DFT results

| crystal | symmetry | method | result |
|---|---|---|---|
| monoclinic CrCo5 | C2/m | r2SCAN | ΔE_hull 147 meV per atom; cohesive energy (E_coh) 4.37 eV/atom; density of states at the Fermi level 0.99 per eV per atom; γ_band 13.92 mJ/(mol K²); mass per unit volume 8.64 g/cc |
| orthorhombic CoPdB | Fdd2 | r2SCAN | ΔE_hull 144 meV per atom; cohesive energy (E_coh) 5.11 eV/atom; density of states at the Fermi level 0.49 per eV per atom; γ_band 3.45 mJ/(mol K²); mass per unit volume 9.14 g/cc |
| tetragonal Ti3Ge | I4/mmm | r2SCAN | ΔE_hull 82 meV per atom; cohesive energy (E_coh) 4.90 eV/atom; density of states at the Fermi level 0.68 per eV per atom; γ_band 6.40 mJ/(mol K²); mass per unit volume 5.55 g/cc |
| tetragonal EuAgSeF | P4/nmm | r2SCAN | ΔE_hull 16 meV per atom; cohesive energy (E_coh) 4.32 eV/atom; density of states at the Fermi level 0.24 per eV per atom; γ_band 2.24 mJ/(mol K²); mass per unit volume 7.53 g/cc |
| rhombohedral La6Mg2FeCo | R3m | r2SCAN | ΔE_hull 132 meV per atom; cohesive energy (E_coh) 3.61 eV/atom; density of states at the Fermi level 1.11 per eV per atom; γ_band 26.2 mJ/(mol K²); mass per unit volume 5.35 g/cc |
| orthorhombic MgRu5Al6 | Immm | r2SCAN | ΔE_hull 0.0 meV per atom; cohesive energy (E_coh) 5.25 eV/atom; density of states at the Fermi level 0.22 per eV per atom; γ_band 6.2 mJ/(mol K²); mass per unit volume 6.98 g/cc |
| monoclinic Mg2Rh3Al5 | C2/c | r2SCAN | ΔE_hull 97 meV per atom; cohesive energy (E_coh) 4.43 eV/atom; density of states at the Fermi level 0.36 per eV per atom; γ_band 8.5 mJ/(mol K²); mass per unit volume 5.30 g/cc |
| orthorhombic SrIr2Al3 | Cmcm | r2SCAN | ΔE_hull 4 meV per atom; cohesive energy (E_coh) 5.29 eV/atom; density of states at the Fermi level 0.37 per eV per atom; γ_band 5.28 mJ/(mol K²); mass per unit volume 8.07 g/cc; formation energy per atom including spin-orbit coupling -0.806 eV/atom |